Li8CeO6 [R-3] was studied in PBEsol, where its volume of the unit cell (hexagonal axes) equals 431.9 Å³, its number of formula units Z equals 3 and its volume per atom equals 9.598 Å³. tetragonal Ba1 Cd1 O8 W2 [I-4m2] was studied in PET-OMAD-S (machine-learned potential), where its volume of the unit cell equals 402.2 Å³, its number of formula units Z equals 2 and its volume per atom equals 16.76 Å³. tetragonal Eu2 O4 V1 [I4/mmm] was studied in PBE, where its volume of the unit cell equals 181.4 Å³ and its number of atoms in the cell equals 14. monoclinic O8 Se2 Te1 Ti1 [C2/c] was studied in r2SCAN+rVV10, where its volume of the unit cell (96 atoms) equals 1342 Å³.